Calculated properties

crystal & symmetry & functional & electronic heat capacity coefficient γ [mJ/(mol K²)] \\
\hline
SrCo$_{2}$In$_{2}$ & I4/mmm & PBEsol+DMFT & 2.805 \\